r2SCAN+rVV10 predicts that the Al (111)/ML PbI2 contact has an unrelaxed work of separation W_sep of 0.242 J/m2, a sheet-to-surface distance of 3.65 Å, a contact work function of 4.17 eV and a vacuum level shift on adding the 2D layer of -0.0987 eV.
r2SCAN+rVV10 gives the Cu (100)/ML ZrS2 contact an unrelaxed work of separation W_sep of 1.22 J/m2, a sheet-to-surface distance of 2.13 Å, a contact work function of 4.68 eV and a vacuum level shift on adding the 2D layer of 0.572 eV.
r2SCAN+rVV10 predicts that the Ag (111)/ML GaSe contact has an unrelaxed work of separation W_sep of 0.503 J/m2, a sheet-to-surface distance of 2.867 Å, a contact work function of 4.538 eV and a vacuum level shift on adding the 2D layer of -0.595 eV.
r2SCAN+rVV10 predicts that the NbSe2/ML PbI2 contact has an unrelaxed work of separation W_sep of 0.205 J/m2, a sheet-to-surface distance of 3.54 Å, a contact work function of 5.80 eV and a vacuum level shift on adding the 2D layer of -0.163 eV.
r2SCAN+rVV10 gives the Ag (110)/ML PtTe2 contact an unrelaxed work of separation W_sep of 0.961 J/m2, a sheet-to-surface distance of 2.502 Å, a contact work function of 4.178 eV and a vacuum level shift on adding the 2D layer of 0.314 eV.
r2SCAN+rVV10 gives the CuZn (110)/ML MoS2 contact an unrelaxed work of separation W_sep of 0.660 J/m2, a sheet-to-surface distance of 2.475 Å, a contact work function of 4.767 eV and a vacuum level shift on adding the 2D layer of -0.057 eV.
r2SCAN+rVV10 gives the Ag (100)/ML MoSSe (Se side down) contact an unrelaxed work of separation W_sep of 0.728 J/m2, a sheet-to-surface distance of 2.71 Å and a contact work function of 4.35 eV.
r2SCAN+rVV10 predicts that the Tl (0001)/ML arsenene contact has an unrelaxed work of separation W_sep of 0.487 J/m2, a sheet-to-surface distance of 2.89 Å, a contact work function of 3.67 eV and a vacuum level shift on adding the 2D layer of 0.486 eV.
r2SCAN+rVV10 predicts that the Bi (0001)/ML PdS2 contact has an unrelaxed work of separation W_sep of 0.364 J/m2, a sheet-to-surface distance of 2.78 Å, a contact work function of 4.16 eV and a vacuum level shift on adding the 2D layer of 0.291 eV.
r2SCAN+rVV10 predicts that the Zn (0001)/ML HfSe2 contact has an unrelaxed work of separation W_sep of 0.527 J/m2, a sheet-to-surface distance of 3.03 Å, a contact work function of 4.23 eV and a vacuum level shift on adding the 2D layer of 0.657 eV.
r2SCAN+rVV10 gives the In (101)/ML MoSi2N4 contact an unrelaxed work of separation W_sep of 0.312 J/m2, a sheet-to-surface distance of 3.54 Å, a contact work function of 3.93 eV and a vacuum level shift on adding the 2D layer of -0.248 eV.
r2SCAN+rVV10 gives the VS2/ML GaS contact an unrelaxed work of separation W_sep of 0.253 J/m2, a sheet-to-surface distance of 3.355 Å, a contact work function of 5.679 eV and a vacuum level shift on adding the 2D layer of -0.221 eV.
r2SCAN+rVV10 predicts that the HfSiS/ML PdSe2 contact has an unrelaxed work of separation W_sep of 0.282 J/m2, a sheet-to-surface distance of 3.09 Å, a contact work function of 4.77 eV and a vacuum level shift on adding the 2D layer of -0.0116 eV.
r2SCAN+rVV10 predicts that monolayer PdSe2 on Pb(110) has an unrelaxed work of separation W_sep of 0.524 J/m2, a sheet-to-surface distance of 2.596 Å, a contact work function of 3.784 eV and a vacuum level shift on adding the 2D layer of 0.682 eV.
r2SCAN+rVV10 predicts that monolayer antimonene on Ag(110) has an unrelaxed work of separation W_sep of 0.913 J/m2, a sheet-to-surface distance of 2.39 Å, a contact work function of 4.19 eV and a vacuum level shift on adding the 2D layer of -0.0679 eV.
r2SCAN+rVV10 gives the Hf (0001)/ML Bi2Se3 contact (remark: the sheet didn't stay whole) an unrelaxed work of separation W_sep of 5.315 J/m2, a sheet-to-surface distance of 1.956 Å, a contact work function of 4.598 eV and a vacuum level shift on adding the 2D layer of 0.223 eV.
r2SCAN+rVV10 predicts that the Pd (111)/ML WSi2N4 contact has an unrelaxed work of separation W_sep of 0.637 J/m2, a sheet-to-surface distance of 2.76 Å, a contact work function of 5.30 eV and a vacuum level shift on adding the 2D layer of -1.12 eV.
r2SCAN+rVV10 gives monolayer WSSe (S side down) on Mg(0001) an unrelaxed work of separation W_sep of 0.535 J/m2, a sheet-to-surface distance of 2.694 Å, a contact work function of 3.894 eV and a vacuum level shift on adding the 2D layer of -0.145 eV.
r2SCAN+rVV10 gives the W (111)/ML MoSe2 contact an unrelaxed work of separation W_sep of 1.977 J/m2, a sheet-to-surface distance of 1.961 Å and a contact work function of 4.179 eV.
r2SCAN+rVV10 predicts that the Pt (111)/ML HfS2 contact (remark: the sheet didn't stay whole) has an unrelaxed work of separation W_sep of 1.623 J/m2, a sheet-to-surface distance of 2.26 Å, a contact work function of 5.850 eV and a vacuum level shift on adding the 2D layer of -0.385 eV.
r2SCAN+rVV10 predicts that the Pb (100)/ML phosphorene contact has an unrelaxed work of separation W_sep of 0.450 J/m2, a sheet-to-surface distance of 3.193 Å, a contact work function of 3.962 eV and a vacuum level shift on adding the 2D layer of 0.458 eV.
r2SCAN+rVV10 predicts that the ZrTe2/ML GaTe contact has an unrelaxed work of separation W_sep of 0.256 J/m2, a sheet-to-surface distance of 3.532 Å, a contact work function of 5.036 eV and a vacuum level shift on adding the 2D layer of -0.167 eV.
r2SCAN+rVV10 predicts that the Nb (110)/ML antimonene contact has an unrelaxed work of separation W_sep of 1.66 J/m2, a sheet-to-surface distance of 2.53 Å, a contact work function of 4.68 eV and a vacuum level shift on adding the 2D layer of -0.410 eV.
r2SCAN+rVV10 predicts that the Nb (110)/ML WS2 contact has an unrelaxed work of separation W_sep of 1.89 J/m2, a sheet-to-surface distance of 2.04 Å, a contact work function of 4.68 eV and a vacuum level shift on adding the 2D layer of -0.149 eV.
r2SCAN+rVV10 gives the Cu (111)/ML ZrS3 contact (remark: the sheet didn't stay whole) an unrelaxed work of separation W_sep of 1.932 J/m2, a sheet-to-surface distance of 2.186 Å, a contact work function of 4.886 eV and a vacuum level shift on adding the 2D layer of -0.026 eV.
r2SCAN+rVV10 predicts that the NiTe2/ML WSe2 contact has an unrelaxed work of separation W_sep of 0.295 J/m2, a sheet-to-surface distance of 3.563 Å, a contact work function of 4.665 eV and a vacuum level shift on adding the 2D layer of -0.109 eV.
r2SCAN+rVV10 gives the Rh (111)/ML α-In2Se3 (tetrahedral In down) contact an unrelaxed work of separation W_sep of 1.21 J/m2, a sheet-to-surface distance of 2.23 Å, a contact work function of 5.23 eV and a vacuum level shift on adding the 2D layer of 0.639 eV.
r2SCAN+rVV10 predicts that the Ta (100)/ML MoS2 contact (remark: the sheet didn't stay whole) has an unrelaxed work of separation W_sep of 4.01 J/m2, a sheet-to-surface distance of 2.02 Å, a contact work function of 3.92 eV and a vacuum level shift on adding the 2D layer of 1.15 eV.
r2SCAN+rVV10 gives the Ta (110)/ML PdS2 contact (remark: the sheet didn't stay whole) an unrelaxed work of separation W_sep of 6.168 J/m2, a sheet-to-surface distance of 1.801 Å, a contact work function of 4.996 eV and a vacuum level shift on adding the 2D layer of 0.495 eV.
r2SCAN+rVV10 gives monolayer α-In2Se3 (tetrahedral In down) on V(110) (remark: the sheet didn't stay whole) an unrelaxed work of separation W_sep of 5.595 J/m2, a sheet-to-surface distance of 1.874 Å, a contact work function of 4.948 eV and a vacuum level shift on adding the 2D layer of 0.532 eV.
r2SCAN+rVV10 gives the RuAl (110)/ML α-In2Se3 (octahedral In down) contact (remark: the sheet didn't stay whole) an unrelaxed work of separation W_sep of 2.94 J/m2, a sheet-to-surface distance of 2.05 Å, a contact work function of 4.83 eV and a vacuum level shift on adding the 2D layer of -0.683 eV.
r2SCAN+rVV10 gives monolayer SnS on Sc(0001) (remark: the sheet didn't stay whole) an unrelaxed work of separation W_sep of 4.958 J/m2, a contact work function of 3.718 eV and a vacuum level shift on adding the 2D layer of 0.424 eV.